{"compound": "CrNb2O6", "space_group": "C2/c", "system": "at a temperature of 300 K", "method": "r²SCAN+U", "median mean free path of heat-carrying phonons [nm]": 31, "median heat-carrier speed [km/s]": 3.2, "median τ of heat-carrying phonons [ps]": 8.6}
{"compound": "orthorhombic SiSe2", "method": "r²SCAN+rVV10", "maximum phonon frequency [cm-1]": 523, "phonon band centre [cm-1]": 217, "first-moment Debye temperature [K]": 416, "largest phonon band gap [cm-1]": 93, "zero-point energy correction [meV/atom]": 40.3, "isochoric specific heat capacity (298 K) [kJ/(kg K)]": 0.355}